Calculated properties

Task: estimate the HSEsol result for TlNa2Cl5 [No. 63].
Answer: total magnetic moment 0.00 μB/formula unit

Q: What does WC give for Er2BiTe [R-3m] (remark: another spin order may be lower)?
A: The total magnetic moment is 4.93 μB/formula unit.

Task: estimate the r2SCAN result for Co2Li3Na11O9 [No. 143] (remark: another spin order may be lower).
Answer: total magnetic moment 6.0 μB/formula unit

Q: What does r2SCAN give for Ruddlesden–Popper Ta2SrK2O7?
A: The total magnetic moment is 0.00 μB/formula unit.